Simulation summary

* RuAgZn<sub>2</sub> intermetallic [Fm-3m]: r2SCAN meta-GGA unit-cell volume 225.9 Å³, number of atoms in the cell 16
* MoS<sub>2</sub> (molybdenum disulfide) [R-3m]: rev-vdW-DF2 volume of the conventional unit cell (hexagonal axes) 160.9 Å³, number of atoms in the cell 9
* AgInAu<sub>2</sub>Sn<sub>2</sub> intermetallic [R3m]: HSEsol cell volume V (hexagonal axes) 404.7 Å³, number of formula units Z 3, volume per atom 22.48 Å³
* FrPtClF5 [Cm]: HSE06 hybrid DFT (remark: doubtful: it relaxed to a cell whose proportions differ from the given one's by over 8%) cell volume (Z = 2) 365.0 Å³, volume per atom 22.81 Å³
* 2H-silicon: CAM-B3LYP conventional cell volume (4 atoms) 80.32 Å³
* NaLi<sub>3</sub>H<sub>8</sub>N<sub>4</sub> [I-4]: DFT (PBEsol) unit cell volume 282.1 Å³, number of formula units Z 2
* calcium tin oxide (Ca<sub>3</sub>Sn<sub>2</sub>O<sub>7</sub>) [Amm2]: r2SCAN meta-GGA unit cell volume 316.1 Å³, number of atoms in the cell 24, volume per atom 13.17 Å³
* Mo3Al8 [C2/m]: r2SCAN meta-GGA volume of the conventional unit cell (Z = 2) 328.0 Å³